When hexagonal PdSe (space group P6_3/mmc) is calculated with PBEsol, the unit-cell volume is 71.49 Å³, the number of atoms in the cell is 4 and the volume per atom is 17.87 Å³.
We ran GFN1-xTB (tight binding) on rhombohedral B5N3As2 (space group R3m) and found that its cell volume (hexagonal axes, 30 atoms) is 265.2 Å³ and its volume per atom is 8.841 Å³.
When BiGaO3 (space group Pcca) is calculated with r2SCAN, the cell volume V is 278.4 Å³, the number of formula units Z is 4 and the volume per atom is 13.92 Å³.
When rhombohedral SnZnMgGeO6 (space group R3) is calculated with PBEsol, the unit cell volume (hexagonal axes) is 319.5 Å³ and the number of formula units Z is 3.